| Formula | Space group | System | Theory | Remark | Result | experiment |
|---|---|---|---|---|---|---|
| CuO6TaV | P21/c, monoclinic | - | HSE | - | theoretical bandgap energy 3.35 eV | - |
| ScYZn | P4/nmm, tetragonal | - | r²SCAN | - | bulk modulus B 60 GPa | - |
| BaO9Si4 | P321, trigonal | P_{Si}, 6g site at (0.15, 0.66, 0.41) | DD-RSH-CAM | - | charge-state transition level (+/-) referenced to the VBM 6.80 eV; charge-state transition level (+/-) under the CBM 1.91 eV | - |
| Na2Ti3Cl8 | C2/m | - | r2SCAN+U | - | theoretical min. direct gap 2.20 eV | - |
| Au4BaGa4 | P42/nmc, tetragonal | - | r²SCAN | - | mean atomic volume 20.8 A^3/atom | - |
| D022 Ni3V | I4/mmm, tetragonal | - | optB86b-vdW | - | formation enthalpy -0.26 eV per atom | - |
| beta-gallium sesquioxide | C2/m, monoclinic | (F_{O}–Si_{Ga}) defect complex | HSE | F_O–Si_Ga(0) has rearranged away from the named sites; at or just beyond a band edge in HSE06 | charge-state transition level (2+/0) referenced to the VBM 4.33 eV; charge-state transition level (2+/0) under the CBM -0.15 eV | - |
| Ca4MgSr5 | P4/mmm, tetragonal | - | r²SCAN | - | D_calc 2.19 g/cm^3 | - |
| Zn2Sb2O7 | C2/c | - | LDA | - | directionally averaged hole effective mass (harmonic mean) 2.757 m_0 | - |
| CSe | Pnma, orthorhombic | - | HSE06+D3 | without LO-TO splitting | highest Γ-point phonon frequency 1102 cm⁻¹ | - |
| CoMoPt | P21/m, monoclinic | - | MACE-MPA-0 (machine-learned potential) | - | mean atomic volume 13.8 A^3/atom | - |
| BaAl2O4 (barium aluminum oxide) | Pnma, orthorhombic | - | r2SCAN shifted to the HSE06 gap | - | refractive index for 589 nm light polarised parallel to the a-axis 1.88; refractive index at 589 nm for light polarized along b 1.87; nc(589 nm) 1.88 | BaAl2O4 (P63): refractive index 1.683 (at 589 nm) |